DFT results

We ran MACE-MPA-0 (machine-learned potential) on Au3Cu (P4/mmm, no. 123) and found that its unit-cell volume (4 atoms) is 66.43 Å³.
We ran DFT-r2SCAN on SrYCuSe3 (P21/m, no. 11) and found that its cell volume V is 305.9 Å³ and its number of atoms in the cell is 12.
We ran r²SCAN+rVV10 on PIBr4 (R-3m, no. 166) and found that its unit cell volume (hexagonal axes) is 1397 Å³, its number of formula units Z is 6 and its volume per atom is 38.80 Å³.
We ran DFT-PBEsol on AsSbSTe2 (Pm, no. 6) and found that its unit-cell volume (Z = 2) is 275.0 Å³.
We ran DFT-r2SCAN on Na2MnF6 (Fm-3m, no. 225) and found that its volume of the conventional unit cell (Z = 4) is 434.9 Å³.
When LaAg2BiS4 (P2/m, no. 10) is calculated with DFT-r2SCAN, the unit cell volume (Z = 1) is 183.0 Å³ and the volume per atom is 22.87 Å³.
When Fe2OF2 (C2/c, no. 15) is calculated with r²SCAN+U, the cell volume is 703.2 Å³ and the number of atoms in the cell is 60.
When Rb2CaZnF6 (Fm-3m, no. 225) is calculated with DFT-r2SCAN, the unit cell volume is 622.8 Å³ and the number of atoms in the cell is 40.
We ran DFT-PBEsol on zircon TbVO4 and found that its cell volume is 318.7 Å³ and its number of atoms in the cell is 24.
When RbKAuSb (P21/m) is calculated with DFT (LDA), the cell volume (8 atoms) is 257.0 Å³ and the volume per atom is 32.13 Å³.
When SiGa (I-4m2, no. 119) is calculated with PET-MAD-S 1.6 (machine-learned potential), the unit cell volume (4 atoms) is 67.02 Å³.
We ran DFT-r2SCAN on SrMg3Zn (P21/m, no. 11) and found that its unit cell volume (Z = 2) is 258.4 Å³.